Simulation summary

When lacroixite (NaAl(PO$_4$)F) is calculated with DFT-r2SCAN, the specific heat at constant volume at 298 K is 0.803 J g⁻¹ K⁻¹.

We ran r²SCAN+U on Ag2MnTeO6 (space group R3) and found that its specific heat at constant volume at 298 K is 0.389 J g⁻¹ K⁻¹.

When SrSeO4 (space group P21/c) is calculated with DFT-r2SCAN, the specific heat at constant volume at 298 K is 0.486 J g⁻¹ K⁻¹.

We ran r²SCAN+U on tetragonal perovskite PbVO$_3$ and found that its specific heat at constant volume at 298 K is 0.324 J g⁻¹ K⁻¹.

When cesium copper sulfide (CsCuS) (space group Cmcm) is calculated with r²SCAN+rVV10, the specific heat at constant volume at 298 K is 0.308 J g⁻¹ K⁻¹.

When NaSbF4 (space group P21/c) is calculated with r²SCAN+rVV10, the specific heat at constant volume at 298 K is 0.591 J g⁻¹ K⁻¹.

When K$_2$H$_7$P$_3$O$_9$ (space group P-1) is calculated with DFT-r2SCAN, the specific heat at constant volume at 298 K is 0.850 J g⁻¹ K⁻¹.

When ZrSeS (space group P3m1) is calculated with r²SCAN+rVV10, the specific heat at constant volume at 298 K is 0.343 J g⁻¹ K⁻¹.

When Hf2TeS6 (space group C2/m) is calculated with r²SCAN+rVV10, the specific heat at constant volume at 298 K is 0.303 J g⁻¹ K⁻¹.

When Cs$_2$Hg$_3$Ge$_2$S$_8$ (space group P-1) is calculated with r²SCAN+rVV10, the specific heat at constant volume at 298 K is 0.271 J g⁻¹ K⁻¹.

When SrCaAl$_2$Si$_2$N$_6$ (space group P1) is calculated with DFT-r2SCAN, the specific heat at constant volume at 298 K is 0.602 J g⁻¹ K⁻¹.

When yttrium bismuth oxide (YBiO$_4$) (space group P2$_1$/c) is calculated with DFT-r2SCAN, the specific heat at constant volume at 298 K is 0.329 J g⁻¹ K⁻¹.